Simulation summary

Task: estimate the rev-vdW-DF2 result for Lu$_2$O$_2$ICl (P4/nmm).
Answer: calculated min. direct gap 3.57 eV

Task: estimate the r²SCAN result for ScCa$_3$Ge$_4$ (Pmm2).
Answer: net magnetic moment μ 0.00 μ_B/atom